Simulation summary

compound; symmetry; case; theory; remark; result
AuLa3O6; No. 10; -; r²SCAN; -; "average Bader volume of La 18.3 Å³; average Bader volume of Au 18.8 Å³; average Bader volume of O 13.6 Å³"
Ba2Pt2Sb; C2/c; -; r2SCAN+rVV10; -; density of states at the Fermi energy 0.62 per eV per atom
Al2CaO4; No. 11; native aluminum interstitial, under the most favorable growth conditions for the defect; r2SCAN with HSE06 band edges; -; "energy of formation for net charge +3 with the electron chemical potential at the VBM -6.57 eV; energy of formation for net charge +2 with the electron chemical potential at the VBM -3.41 eV; energy of formation for net charge +1 with the electron chemical potential at the VBM 0.65 eV; energy of formation for net charge 0 with the electron chemical potential at the VBM 6.68 eV; energy of formation for net charge -1 with the electron chemical potential at the VBM 13.26 eV"
CuGePS; No. 160; copper-on-germanium antisite defect, under the most favorable growth conditions for the defect; r2SCAN with HSE06 band edges; further charges may be stable; "energy of formation for net charge 0 with the electron chemical potential at the VBM 1.59 eV; energy of formation for net charge -1 with the electron chemical potential at the VBM 1.64 eV; energy of formation for net charge -2 with the electron chemical potential at the VBM 1.86 eV; energy of formation for net charge -3 with the electron chemical potential at the VBM 2.46 eV"
Gd2O5Pd2; No. 84; -; r²SCAN; -; calculated direct gap Eg^dir 1.68 eV
KTlZrTe3; P21/m; -; r2SCAN+rVV10; -; "effective hole mass along a direction 3° from the a axis 0.31 m_e; m*h,b 0.69 m_e; hole effective mass at 3° from the normal to the ab plane 7.2 m_e"
GeMgNa2O4; No. 7; mobile holes (h⁺); r2SCAN + SOC; The holes are so heavy that they may hop rather than move in bands, which the calculation assumes; "thermopower S with 1e+18 carriers/cm³ at 600 K 848 uV/K; thermopower S with 1e+19 carriers/cm³ at 600 K 649 uV/K; thermopower S with 1e+20 carriers/cm³ at 600 K 451 uV/K; thermopower S with 1e+21 carriers/cm³ at 600 K 255 uV/K"
Sc3Sb2Te; Immm; -; r2SCAN+rVV10; -; "Vzz(Sb) 1.03 ×10²¹ V/m²; EFG asymmetry (Sb) 0.50; Sb quadrupolar coupling constant CQ (absolute value) 13.5 MHz; highest nuclear quadrupole resonance frequency of antimony 3.89 MHz; Vzz(Te) -2.29 ×10²¹ V/m²; EFG asymmetry (Te) 0.11"